DFT results

MgCu2SiSe3Te (Cm) by HISS -> mean electron mass 0.19 m_e
AlBNAs (Pmm2) by r2SCAN+SOC -> density of states within about 0.2 eV of the Fermi level 0.189 states/eV per atom, mean Fermi velocity 8.442 10⁵ m/s
FeCo (110) [Pm-3m] deposited on CsH (110) [Fm-3m] by r2SCAN+rVV10 (remark: this method failed a lab check: work of separation) -> work of separation 1.28 J/m²
TiCo3B (Pm-3m) by r²SCAN -> lowest optical phonon at the zone centre (negative if imaginary) 137.4 cm⁻¹
KBePO4 (Pna21), F on O's site, site 4a at 0.01 0.59 0.01 by r2SCAN with HSE06 band edges -> emission width at 300 K (hole capture at charge -1) 0.92 eV
Sc6C2AsS3 (C2/m) by r²SCAN -> energy of formation -1.63 eV/atom
BeCdGe2As4 (I-42m) by r²SCAN (remark: without LO-TO splitting) -> top optical phonon 503 cm-1
ilmenite zinc tin trioxide, hole transport by HSE06 + SOC -> highest power factor over relaxation time (300 K) 33 ×10¹⁰ W/(m K² s), highest power factor over relaxation time (600 K) 43 ×10¹⁰ W/(m K² s), highest power factor over relaxation time (900 K) 44 ×10¹⁰ W/(m K² s)
HfZrTiIr (Imm2) by r²SCAN -> sizes of spin moments (with spin-orbit coupling, Zr) 0.19 μB, sizes of spin moments (with spin-orbit coupling, Ti) 0.46 μB
C10H12Br4N2Pb (C2/m) by r2SCAN+rVV10 -> bulk modulus 19 GPa
LaRu2P2 (I4/mmm), (103) surface plane, Ru-terminated, with P beneath by r²SCAN -> surface energy 1.37 J/m2
amorphous Si59Ta41 oxynitride with 20% N by r²SCAN (remark: a learned potential made the glass) -> calculated gap with tail states 2.710 eV
CsHoSnCl6 (P312) by r2SCAN+rVV10 -> hole mass (in the ab plane) 7.0 m_e, hole mass (along c) 33 m_e
La0.875Y0.125ScO3 (Pnma), disordered solid solution by r²SCAN -> mixing energy 5.2 meV/atom, interaction parameter 0.237 eV per shared site, density 5.68 g/cm³, volume above Vegard's law 0.1 %
Cd3Ga2Te6 (C2) by r2SCAN + SOC -> r2SCAN gap with the coupling 0.93 eV
Bi2ZrS5 (Cmcm) by r2SCAN+rVV10 -> volume 28.2 Å³/atom
Y5In3Al (P63/mcm) by r²SCAN -> states at the Fermi level 0.60 per eV per atom
Cu2MoSe4 (P-42m) by r2SCAN+rVV10 -> energy of formation -0.39 eV/atom
amorphous Si32.1Al8.5O23.7N35.6 by r2SCAN+rVV10 (remark: a learned potential made the glass) -> density 2.92 g/cm³
AgCuZnSnTe4 (I-4) by r2SCAN0 -> calculated band gap 1.36 eV
Y2IrAl8 (P4/mmm) by r²SCAN -> field gradient Vzz (Y) -0.21 ×10²¹ V/m², field gradient's asymmetry (Y) 0.00
WAg2Cu (I4/mmm) by GGA-PBEsol -> resistivity times mean free path, ρλ (mean over directions) 12.79 10⁻¹⁶ Ω m², resistivity times mean free path, ρλ (in the basal plane) 12.32 10⁻¹⁶ Ω m², resistivity times mean free path, ρλ (along c) 13.86 10⁻¹⁶ Ω m², Poisson's ratio (Hill average) 0.368
Nb2Ru3Sn2 (R3m) by r²SCAN -> elastic constant (C11) 333 GPa, elastic constant (C12) 150 GPa, elastic constant (C13) 136 GPa, elastic constant (C33) 328 GPa, elastic constant (C44) 87.2 GPa, elastic constant (C14) 1.4 GPa
Zn2SnSiN4 (Pmn21), Ni-on-Sn substitution (Ni_{Sn}), assuming phase equilibrium with the bulk decomposition products by r2SCAN with HSE06 band edges (remark: further charges may be stable) -> formation energy with Fermi level in mid gap 3.74 eV